K3LiP2O7 (C2221), (001) surface, ending in half a plane of K over O, from the bulk band edges | r²SCAN | surface electron affinity (EA): -0.7 eV
YbHg3 (P63/mmc) | r²SCAN | Yb 5d partial density of states at the Fermi level per eV per Yb atom: 0.75 | Yb 4f partial density of states at the Fermi level per eV per Yb atom: 0.52 | Hg 5d partial density of states at the Fermi level per eV per Hg atom: 0.013